Computed values

| crystal | space group | method | result |
|---|---|---|---|
| rhombohedral ScBi2GaO6 | R-3 | MACE-MPA-0 (machine-learned potential) | unit cell volume (hexagonal axes) 401.8 Å³; number of formula units Z 3 |
| melilite-type Sr2CdGe2OS6 | - | DFT-PBE | volume of the unit cell 597.8 Å³; number of atoms in the cell 24; volume per atom 24.91 Å³ |
| KBiS2 | R-3m | DFT-HSE06 | unit-cell volume (hexagonal axes) 326.0 Å³; number of formula units Z 3 |
| orthorhombic La4N2S3 | Pnnm | DFT-PBE | volume of the conventional unit cell (18 atoms) 433.3 Å³ |
| double perovskite Sr2AlTaO6 | - | DFT-r2SCAN | unit cell volume 472.2 Å³; number of formula units Z 4 |
| orthorhombic CsSrCl3 | Cmcm | SevenNet-l3i5+D3(BJ) (machine-learned potential) | unit cell volume 678.5 Å³; number of atoms in the cell 20 |
| rhombohedral KScZr2O2N2 | R3m | DFT-r2SCAN | conventional cell volume (hexagonal axes, 24 atoms) 310.1 Å³ |
| Co3(BO3)2 kotoite | - | DFT-HSE06 | conventional cell volume 209.2 Å³; number of formula units Z 2 |
| VMn | Pm-3m | PET-MAD-S 1.6 (machine-learned potential) | conventional cell volume (2 atoms) 23.40 Å³ |
| beta-quartz GeO2 | - | vdW-DF-cx | unit cell volume (9 atoms) 147.3 Å³ |
| rhombohedral Cd4HgSeTe4 | R3m | PET-OMat-S (machine-learned potential) | volume of the conventional unit cell (hexagonal axes) 1054 Å³; number of formula units Z 3 |
| AuAlTe2 | I-42d | PET-MAD-S 1.6 (machine-learned potential) | volume of the unit cell 479.7 Å³; number of formula units Z 4 |
| monoclinic BaMgPdCd | Cm | MACE-MPA-0 (machine-learned potential) | volume of the conventional unit cell 232.8 Å³; number of atoms in the cell 8 |
| monoclinic K2Ce2PuSe6 | C2/m | r2SCAN+rVV10 | cell volume V (Z = 2) 720.1 Å³; volume per atom 32.73 Å³ |
| Nb2Ge | P4/nmm | PET-MAD-S 1.6 (machine-learned potential) | volume of the conventional unit cell (6 atoms) 102.6 Å³; volume per atom 17.10 Å³ |
| FeSi-type CoSi | - | DFT-PBE | cell volume V (Z = 4) 86.90 Å³ |